## WCoB (Pnma, #62)
DFT-r2SCAN results
product of λ and the phonons' mean square energy: 169 meV²
logarithmic mean energy of the phonons that couple in r2SCAN: 28.9 meV